compound	space group	theory	result
Ni₂VSi₃	No. 115	PBEsol+DMFT	electronic specific heat coefficient 14.460 mJ/(mol K²)
ZrAuAl	No. 216	DFT (r2SCAN)	lowest zone-centre optic mode frequency (negative when imaginary) 193.3 cm^-1; mean linear expansion coefficient α at room temperature 7.402 10⁻⁶/K; thermodynamic Grüneisen parameter γth at room temperature 1.533; Cp (300 K) 70.23 J/(mol K); absolute entropy at 298.15 K 94.62 J/(mol K)
GdMo₂Al₄	No. 139	DFT (r2SCAN)	E_hull 27 meV/atom; cohesive energy per atom 4.63 eV per atom; D(EF) 0.49 per eV per atom; bare Sommerfeld coefficient 8.05 mJ/(mol K²); mass per unit volume 6.26 g cm⁻³
Sc₃Zr₃MnTe₂	No. 189	DFT (r2SCAN)	E_hull 19 meV/atom; cohesive energy per atom 4.72 eV per atom; D(EF) 0.63 per eV per atom; bare Sommerfeld coefficient 13.41 mJ/(mol K²); mass per unit volume 5.95 g cm⁻³; E_form (SOC) -0.614 eV per atom